Li₂NiW₂O₈ (P1̄, No. 2)
functional: DFT (PBEsol)
unit cell volume (13 atoms): 131.8 Å³

CuAl₃O₅ (Pmn2₁, No. 31)
functional: r2SCAN meta-GGA
conventional cell volume: 177.1 Å³
number of formula units Z: 2